First-principles data

[r2SCAN] MnV2O4 in Fd-3m, (311) surface (remark: may be polar): surface energy = 1.47 J m⁻²
[r2SCAN] La2Ni3Ga6 in P-62m: absolute value of eQV_zz/h at the nickel nucleus = 5.79 MHz, highest zero-field quadrupole resonance frequency of the Ni nuclei = 2.90 MHz
[r2SCAN+rVV10] SrHPO3·H2O in P21/c: energy above the ground-state hull = 28 meV per atom, E_coh per atom = 4.69 eV atom⁻¹, crystal density = 3.05 g/cc
[HSE06] tetragonal HfGeO4 (hafnium germanate) in I41/a, O 1s level: BE relative to the VBM = 526.98 eV
[r2SCAN] zinc silicate phase III: Fröhlich α_e = 1.65, E_b of the large electron polaron = 110.9 meV, large-polaron mass m_pol (electrons) = 0.514 mₑ, Fröhlich α_h = 3.80, large hole polaron binding energy = 263.9 meV
[r2SCAN] monoclinic Ag2Pd8Rh in C2/m: ρλ along the worst axis = 13.2 ×10⁻¹⁶ Ω m², degree of transport spin polarisation = 59 %
[r2SCAN+rVV10] cubic RuAl (100) on an orthorhombic AlGaN2 (010) [wurtzite (10-10)] substrate (remark: this method failed a lab check: work of separation): W_sep = 3.02 J m⁻²
[r2SCAN] BaZr(BO3)2 in R-3: m_h* (Fröhlich model) = 3.3 mₑ, Frohlich mass (electron) = 1.6 mₑ
[r2SCAN+rVV10 with HSE06 band edges] orthorhombic NbAgRb2S4 in Fddd, niobium-site vacancy (remark: further charges may be stable): no. of unpaired e⁻ (charge +1) = 0.00, no. of unpaired e⁻ (charge 0) = 1, no. of unpaired e⁻ (charge -1) = 0.00
[r2SCAN] SrAg3Ge in P4/nmm: intensity reflection coefficient at 450 nm = 64 %, intensity reflection coefficient at 550 nm = 67 %, intensity reflection coefficient at 633 nm = 61 %, intensity reflection coefficient at 650 nm = 59 %
[r2SCAN] triclinic Sc4Zr3O12 (scandium zirconate) in P1: C11 = 272 GPa, C12 = 153 GPa, C13 = 156 GPa, C22 = 285 GPa, C23 = 141 GPa, C33 = 284 GPa
[r2SCAN+rVV10] tetragonal Bi8Pt3Sr4 in P-4m2: width of the photon-energy range with hyperbolic dispersion = 0.00 eV, average interband contribution to Im(ε) in the 800–2500 nm range = 29
[HSE06 + spin-orbit coupling] InGaAs (12.5% In)/In0.125Al0.4375Ga0.4375P heterojunction, coherently strained to (001)-oriented GaAs: conduction band offset ΔE_c (positive if lower in In0.125Ga0.875As) = 0.156 eV, valence band offset ΔE_v (positive if lower in In0.125Al0.4375Ga0.4375P) = 0.644 eV, computed band gap of In0.125Ga0.875As = 1.09 eV, computed band gap of In0.125Al0.4375Ga0.4375P = 1.89 eV
[HSEsol] tetragonal NiFe3Zr8 in P422: computed E_g = 0.00 eV
[r2SCAN] V2WCr2 in R-3m: crystal density = 9.980 g/cc, mean nearest-neighbor separation = 2.547 Å, unit cell dimension a = 4.171 Å, cell parameter along the c axis = 12.91 Å, Cr-site bond length averaged over the 8 nearest neighbours = 2.559 Å
[r2SCAN] hexagonal CaSrSi in P-62m: Sr 4d projected DOS at the Fermi level (states/eV per Sr atom) = 0.004, Ca 3d projected DOS at the Fermi level (states/eV per Ca atom) = 0.004, Si 3p projected DOS at the Fermi level (states/eV per Si atom) = 0.009